First-principles data

Compound; Space group; System; Functional; Remark; Result
ilmenite-type CuVO3; R-3; interstitial Cu; r2SCAN with HSE06 band edges; -; "transition level above valence band (+1/0) 1.05 eV; transition level below conduction band (+1/0) 0.40 eV"
La3GaO6; Cmc21; interstitial Ga; r2SCAN with HSE06 band edges; further charges may be stable; "transition level above valence band (+3/+1) 2.95 eV; transition level below conduction band (+3/+1) 2.53 eV; transition level above valence band (+1/-2) 4.09 eV; transition level below conduction band (+1/-2) 1.39 eV"
V2O3(SeO3)2; P21/c; O vacancy, site 4e at 0.06 0.54 0.84; DD-RSH-CAM; further charges may be stable; "transition level above valence band (+2/0) 2.81 eV; transition level below conduction band (+2/0) 1.85 eV"
MgS₄Zn₃; P-43m, No. 215; Zn-on-S antisite defect; hybrid DFT (HSE06); -; "transition level above valence band (+4/+2) 0.36 eV; transition level below conduction band (+4/+2) 3.21 eV; transition level above valence band (+2/+1) 2.03 eV; transition level below conduction band (+2/+1) 1.54 eV; transition level above valence band (+1/0) 2.09 eV; transition level below conduction band (+1/0) 1.48 eV"
S₅SeSr₆; C2/m, No. 12; Nd incorporated on the Sr sublattice, Wyckoff site 4i, x = 0.25, y = 0, z = 0.75; hybrid DFT (HSE06); "further charges may be stable; 4f levels left out"; "transition level above valence band (+1/0) 3.30 eV; transition level below conduction band (+1/0) 0.05 eV"
trigonal yttrium oxyfluoride; -; W interstitial; hybrid DFT (HSE06); further charges may be stable; "transition level above valence band (+3/+2) 2.57 eV; transition level below conduction band (+3/+2) 4.07 eV; transition level above valence band (+2/+1) 4.54 eV; transition level below conduction band (+2/+1) 2.10 eV; transition level above valence band (+1/0) 5.52 eV; transition level below conduction band (+1/0) 1.12 eV"
BaS₄SnZn; Fdd2, No. 43; missing Zn atom, Wyckoff position 16b at (0.07, 0.13, 0.21); hybrid DFT (HSE06); -; "transition level above valence band (0/-2) 1.54 eV; transition level below conduction band (0/-2) 1.88 eV"
theta-alumina; -; pair made of a missing Al atom and N incorporated on the O sublattice; DFT (r2SCAN); "N_O–v_Al(+2) can rearrange into a lower defect; N_O–v_Al can rearrange into a lower defect"; "transition level above valence band (+3/+2) 0.48 eV; transition level above valence band (+2/+1) 0.79 eV"
NZP-type BaO₂₄P₆Zr₄; -; Ba-on-Zr antisite defect, 6c site (0, 0, 0.15); hybrid DFT (HSE06); further charges may be stable; "transition level above valence band (-1/-2) 1.41 eV; transition level below conduction band (-1/-2) 5.02 eV"
AsGa₂Sb; I-42d, No. 122; Mg incorporated on the Ga sublattice; DD-RSH-CAM; -; "transition level above valence band (0/-1) 0.01 eV; transition level below conduction band (0/-1) 1.19 eV"
CdS (cadmium sulfide); P6₃mc, No. 186; Y incorporated on the Cd sublattice, site at 0 0 0, multiplicity 2, Wyckoff letter a; hybrid DFT (HSE06); -; "transition level above valence band (+1/0) 2.16 eV; transition level below conduction band (+1/0) 0.03 eV"
InSbO₄ (indium antimonate); P2₁/c, No. 14; missing In atom; r2SCAN with HSE06 band edges; -; "transition level above valence band (-2/-3) 2.02 eV; transition level below conduction band (-2/-3) 0.71 eV"